First-principles data

InRhRuSc (Pmmm, #47)
functional: r2SCAN
plasma energy ħω_p along a: 4.6 eV
ħω_p,b: 4.6 eV
ħω_p,c: 4.8 eV

Ba<sub>4</sub>MnO<sub>12</sub>Sb<sub>3</sub> (Im-3m, #229)
functional: r2SCAN+U
volume dependence of the magnetic moment, ∂ln m/∂ln V: 0.07
bulk modulus: 137 GPa

Al<sub>16</sub>Fe<sub>3</sub>La<sub>4</sub> (P4/mmm, #123)
functional: r2SCAN
V<sub>zz</sub>(La): -1.98 ×10²¹ V/m²
EFG asymmetry parameter η at the La site: 0.90
La NQCC (absolute value): 9.85 MHz
highest zero-field quadrupole resonance frequency of the La nuclei: 1.93 MHz

Co<sub>6</sub>La<sub>12</sub>Ni (Im-3, #204)
functional: r2SCAN
bare plasma frequency ω<sub>pl</sub>: 1.99 eV
v<sub>F</sub>,rms: 2.11 ×10⁵ m/s
product of electrical resistivity ρ and carrier mean free path λ: 28.7 ×10⁻¹⁶ Ω m²
degree of transport spin polarisation: 7 %

BiC<sub>2</sub>Sc<sub>4</sub>Sn (P-6m2, #187)
functional: r2SCAN
Sc 3d orbital occupancy per atom: 1.7
Sn 5s orbital occupancy per atom: 1.5
occupied Sn 5s band centre relative to E<sub>F</sub>: -7.08 eV
Sn 5p orbital occupancy per atom: 2.9
occupied Sn 5p band centre relative to E<sub>F</sub>: -2.31 eV
C 2p orbital occupancy per atom: 3.5

CaO<sub>4</sub>S (P6<sub>2</sub>22, #180)
functional: r2SCAN
remark: signs depend on the cell's orientation
electro-optical coefficient r41: 0.14 pm/V

irarsite (AsIrS) (P2<sub>1</sub>3, #198)
functional: r2SCAN
remark: signs depend on the cell's orientation
ionic contribution to the electro-optic coefficient r<sub>41</sub>: 0.04 pm/V

Hf15SiO32 (P1)
functional: r2SCAN
average QTAIM atomic volume of Hf: 9.9 Å³
average QTAIM atomic volume of Si: 2.9 Å³
average QTAIM atomic volume of O: 12.1 Å³